First-principles data

Calculations on orthorhombic Ir3Li3SiSn2Ti3 (Imm2) with PBEsol yield a unit cell volume (Z = 2) of 347.5 Å³ and a volume per atom of 14.48 Å³. With optPBE-vdW, we obtain for monoclinic CrCuTe4 (P2/m) a unit cell volume (Z = 1) of 162.5 Å³. Calculations on monoclinic ClF3Ti (C2/m) with r2SCAN+rVV10 yield a unit cell volume (Z = 4) of 335.8 Å³. Calculations on PtHgBi2 (P4/mmm) with r2SCAN+rVV10 yield a unit-cell volume (Z = 1) of 99.76 Å³. With r2SCAN+U, we obtain for CrRuF7 (P-1) a conventional cell volume of 223.2 Å³ and a number of atoms in the cell of 18. With PET-OMat-S (machine-learned potential), we obtain for Sc2InGaN4 (R3m) a unit cell volume (hexagonal axes, 24 atoms) of 275.3 Å³. With r2SCAN, we obtain for orthorhombic Pd3Zr5 (Pmmm) a volume of the conventional unit cell of 315.4 Å³ and a number of formula units Z of 2. With PBEsol, we obtain for rhombohedral B3V (R-3m) a unit cell volume (hexagonal axes, Z = 6) of 197.5 Å³. Calculations on monoclinic InIrO4 (P2/c) with r2SCAN yield a volume of the conventional unit cell (Z = 2) of 141.2 Å³. With r2SCAN, we obtain for orthorhombic Al10LaNi2 (Cmcm) a unit cell volume of 833.0 Å³ and a number of formula units Z of 4. Calculations on Th2TeSe (R-3m) with r2SCAN+rVV10 yield a unit cell volume (hexagonal axes) of 343.4 Å³ and a number of atoms in the cell of 12. Calculations on trigonal Cu4SSeTe2 (P3m1) with r2SCAN yield a cell volume of 172.0 Å³, a number of formula units Z of 1 and a volume per atom of 21.50 Å³.